At the r2SCAN+rVV10 level, AgBaF₅ [#119] shows a unit cell volume (Z = 2) of 262.5 Å³ and a volume per atom of 18.75 Å³.
At the GGA-PBE level, face-centered cubic gold shows a volume of the unit cell (4 atoms) of 71.76 Å³.
According to GGA-PBEsol, AgAuMg₂ [#123] has a volume of the conventional unit cell (Z = 1) of 69.72 Å³ and a volume per atom of 17.43 Å³.
At the revPBE level, half-Heusler SnPdHf shows a conventional cell volume of 262.9 Å³ and a number of formula units Z of 4.